Calculated properties

- Ca₂AgGe (#123): r2SCAN meta-GGA ε_2^inter(3 eV) 7.3, ε_2^inter(5 eV) 4.1
- TmPtSn (P-62m): r2SCAN meta-GGA distance between the nearest platinum and tin atoms 2.77 angstrom, distance between the nearest thulium and platinum atoms 3.00 angstrom